compound, theory, G [GPa], E [GPa]
cuprorivaite (calcium copper silicate), r2SCAN+U, 42, 111